DFT results

crystal, space group, system, method, remark, enthalpy relative to the P-6m2 structure [meV/atom]
WSe2 (tungsten selenide), P-3m1, at 8 GPa, PET-OMAD-S (machine-learned potential), doubtful: it includes the strain energy of another functional's geometry, 143.2